{"formula": "Ag2CdCl4", "sg": "C2/m", "xc": "r²SCAN", "unit cell volume (14 atoms) [Å³]": 340.8}
{"formula": "C8Br8O2Te2", "sg": "No. 2", "xc": "r2SCAN+D3(BJ)", "unit cell volume [Å³]": 469.2, "number of formula units Z": 1}
{"formula": "La3SiBr2", "sg": "No. 139", "xc": "r2SCAN+rVV10", "unit cell volume (12 atoms) [Å³]": 347.9}
{"formula": "SrZnIn3 intermetallic", "sg": "No. 107", "xc": "r²SCAN", "unit cell volume [Å³]": 259.1, "number of atoms in the cell": 10, "volume per atom [Å³]": 25.91}